Computed values

Task: estimate the PET-OMat-S (machine-learned potential) result for Heusler MnNi₂Sb (Fm3̄m, cubic).
Answer: unit-cell volume 221.6 Å³ and number of atoms in the cell 16

Q: What does PBEsol give for delafossite CuLaO₂ (R3̄m, rhombohedral)?
A: The unit-cell volume (hexagonal axes, 12 atoms) is 212.3 Å³.

Task: estimate the PET-MAD-S 1.6 (machine-learned potential) result for zinc-blende InSb (F-43m).
Answer: unit-cell volume (8 atoms) 279.8 Å³ and volume per atom 34.97 Å³

Q: What does r²SCAN give for Ag₂Mg₄La (I4/mmm, tetragonal)?
A: The unit-cell volume (Z = 2) is 310.0 Å³ and the volume per atom is 22.14 Å³.

Task: estimate the r²SCAN result for Zr₄Hf₄RbCsN₁₀ (P2/m, monoclinic).
Answer: unit-cell volume 274.8 Å³ and number of formula units Z 1

Q: What does r²SCAN give for Al₃AgTi₄ (I4/mmm, tetragonal)?
A: The unit-cell volume (Z = 2) is 258.8 Å³.

Q: What does r2SCAN+rVV10 give for alpha-Zn2V2O7 (C2/c)?
A: The unit-cell volume (44 atoms) is 565.0 Å³ and the volume per atom is 12.84 Å³.

Q: What does r²SCAN give for ordered W₀.₈₇₅Mo₀.₁₂₅ (C2/m, monoclinic)?
A: The unit-cell volume (16 atoms) is 251.4 Å³.

Task: estimate the PBEsol result for Bi₆Y₃LuLa₂ (C2/m, monoclinic).
Answer: unit-cell volume (24 atoms) 761.5 Å³

Q: What does rVV10 give for PbSe (F-43m)?
A: The unit-cell volume (8 atoms) is 326.4 Å³.

Task: estimate the r²SCAN result for MgBaLi (Cmcm, orthorhombic).
Answer: unit-cell volume 825.8 Å³ and number of atoms in the cell 24

Task: estimate the revPBE+D3 result for cesium carbonate (Cs₂CO₃) (P2₁/c, monoclinic).
Answer: unit-cell volume 537.1 Å³ and number of atoms in the cell 24

Q: What does optB88-vdW give for MnCu₂SiSe₄ (I4̄2m, tetragonal)?
A: The unit-cell volume is 353.2 Å³, the number of formula units Z is 2 and the volume per atom is 22.08 Å³.

Q: What does vdW-DF2 give for Mg₂SSe (I4̄2d, tetragonal)?
A: The unit-cell volume is 408.7 Å³ and the number of formula units Z is 4.

Q: What does r²SCAN give for Ga₅RuU (P4/mmm, tetragonal)?
A: The unit-cell volume is 126.5 Å³ and the number of atoms in the cell is 7.

Task: estimate the HSEsol result for RhPtAl2 (Cmmm).
Answer: unit-cell volume 108.0 Å³ and number of atoms in the cell 8